Simulation summary

| compound | space group | system | functional | remark | result |
|---|---|---|---|---|---|
| Ca$_3$Rh$_4$Ge$_4$ | Immm | - | DFT (r2SCAN) | - | spectral width of the hyperbolic regime 0.00 eV; mean ε2 over 800–2500 nm (interband only, no Drude term) 32 |
| La3MnFe2C6 | Amm2 | double counting: fixed, bands: r2scan, kelvin: 600 | r2SCAN+DMFT at 600 K with a fixed double counting, paramagnetic | - | paramagnetic DMFT band gap 0.0 eV; maximum instantaneous local moment along a single axis (DMFT) 2.51 μB |
| Sc$_6$RhIn$_3$ | P2$_1$/m | - | DFT (r2SCAN) | - | density of electronic states at ε$_F$ 0.60 per eV per atom |
| Sr4Nb2O9 | P63/m | interstitial Sr | r2SCAN with HSE06 band edges | further charges may be stable | zero-phonon line for hole capture in charge state +1 3.34 eV; reorganization energy for hole capture by the q = +1 defect 1.04 eV; mean phonon energy of the q → q + 1 hole-capture transition with q = +1 66 meV; Huang–Rhys factor S (lower bound, hole capture, q = +1) 15.8; classical activation barrier to radiationless hole capture at a centre of charge +1 1.26 eV; free-to-bound emission peak (radiative hole capture, initial q = +1) 2.29 eV |
| PS$_2$F | Pnna | - | r2SCAN + SOC | - | valence-band spin splitting Δ$_v$ 0.00 meV; linear-in-k valence-band spin-splitting parameter 0.00 eV Å; conduction-electron spin splitting 0.00 meV; conduction band spin splitting parameter α$_c$ 0.00 eV Å |
| K$_2$SrCr$_2$O$_8$ | R$\bar{3}$m | conduction electrons | HSE06 + SOC | - | Seebeck coefficient S at T = 900 K and doping concentration 1e+18 cm⁻³ -827 uV/K; Seebeck coefficient S at T = 900 K and doping concentration 1e+19 cm⁻³ -629 uV/K; Seebeck coefficient S at T = 900 K and doping concentration 1e+20 cm⁻³ -430 uV/K; Seebeck coefficient S at T = 900 K and doping concentration 1e+21 cm⁻³ -232 uV/K |
| TiRhPtSn | I-4m2 | - | DFT (r2SCAN) | - | reflectance at a wavelength of 450 nm 51 %; reflectance at a wavelength of 550 nm 54 %; reflectance at a wavelength of 633 nm 50 %; reflectance at a wavelength of 650 nm 49 % |
| Pt$_7$Mg | Fm$\bar{3}$m | - | DFT (r2SCAN) | - | lowest q = 0 optical phonon frequency ν$_{opt}$ (minus sign if imaginary) 87.64 cm-1; electron-phonon coupling strength λ 0.443; mean free path of electrons at 300 K 6.275 nm |
| YHfRu$_2$ (100) | P4/mmm | top layer half a plane of YHf, then 2 Ru | DFT (r2SCAN) | - | work function 3.14 eV |
| KNaYCl$_5$ | C2/c | - | r2SCAN+rVV10 | - | average QTAIM charge of K 0.89 e; average QTAIM charge of Na 0.88 e; average QTAIM charge of Y 2.19 e; average QTAIM charge of Cl -0.79 e |
| amorphous Sn-Al-In-O (cation ratio Sn:Al:In = 60:26:14) | - | - | r2SCAN with HSE06's shift | a learned potential made the glass | n(633 nm) 1.986 |
| Ag$_6$Te$_2$Se | C2/m | - | r2SCAN + SOC | The undoped crystal's own electrons and holes change the coefficient by 10 μV/K or more up to 10¹⁹ per cm³ at 300 K, up to 10²⁰ at 600 K and up to 10²⁰ at 900 K, and the second set's often at heavier doping and lower temperature too. Those values, of which some even have their sign reversed, hang on the gap, and on giving electrons and holes the same relaxation time. r2SCAN usually makes a gap too narrow. HSE06 gives these bands a gap of 0.07 eV | intrinsic Seebeck coefficient at 300 K -75 uV/K; intrinsic Seebeck coefficient at 600 K -55 uV/K; intrinsic Seebeck coefficient at 900 K -49 uV/K |